{"formula": "Cr(OH)2F·H2O", "sg": "P2_1, monoclinic", "xc": "r2SCAN+U+rVV10", "remark": "the magnetic order is undecided", "magnetic moment per formula unit [μB]": 3.00}
{"formula": "Rb2PO3", "sg": "C2/m, monoclinic", "xc": "r2SCAN+rVV10", "magnetic moment per formula unit [μB]": 0.00}
{"formula": "Sc3Hg2N2 (scandium mercury nitride)", "sg": "R-3m, rhombohedral", "xc": "r2SCAN+rVV10", "magnetic moment per formula unit [μB]": 0.00}
{"formula": "Si17C18", "sg": "R3, rhombohedral", "xc": "r²SCAN", "magnetic moment per formula unit [μB]": 0.00}
{"formula": "ZnBeO2", "sg": "I-42d", "xc": "r²SCAN", "magnetic moment per formula unit [μB]": 0.00}
{"formula": "SbAs3Se6", "sg": "P2_1, monoclinic", "xc": "r2SCAN+rVV10", "magnetic moment per formula unit [μB]": 0.00}
{"formula": "GeSe2S", "sg": "P-1, triclinic", "xc": "r²SCAN", "magnetic moment per formula unit [μB]": 0.00}
{"formula": "CdTh2P2O2", "sg": "P-4m2, tetragonal", "xc": "r²SCAN", "magnetic moment per formula unit [μB]": 0.00}
{"formula": "MnI3 (manganese iodide)", "sg": "P6_3/mcm, hexagonal", "xc": "rev-vdW-DF2", "remark": "another spin order may be lower", "magnetic moment per formula unit [μB]": 3.99}
{"formula": "ScMn3Rh3P4 (scandium manganese rhodium phosphide)", "sg": "P-6m2, hexagonal", "xc": "r²SCAN", "magnetic moment per formula unit [μB]": 0.00}
{"formula": "NaB2CN", "sg": "Pbcm, orthorhombic", "xc": "r²SCAN", "magnetic moment per formula unit [μB]": 0.00}
{"formula": "ZrMn6Sn6", "sg": "P6/mmm", "xc": "PBE", "remark": "other calculations of this phase find no net moment", "magnetic moment per formula unit [μB]": 12.96}
{"formula": "Ba4NI4Cl", "sg": "I222", "xc": "r2SCAN+rVV10", "magnetic moment per formula unit [μB]": 0.00}
{"formula": "V6PtAu intermetallic", "sg": "Pm-3, cubic", "xc": "r²SCAN", "magnetic moment per formula unit [μB]": 0.00}
{"formula": "VCo5Al2", "sg": "R-3m", "xc": "HISS", "remark": "doubtful: the run may have ended in a false, metastable or unconverged electronic or spin state; another spin order may be lower", "magnetic moment per formula unit [μB]": 2.52}
{"formula": "FeCo3 intermetallic", "sg": "I4/mmm, tetragonal", "xc": "r²SCAN", "magnetic moment per formula unit [μB]": 8.2}